DFT results

crystal & space group & theory & unit cell volume (60 atoms) [Å³] \\
\hline
V9CrO15F5 & Amm2, no. 38 & PBE+U & 658.8 \\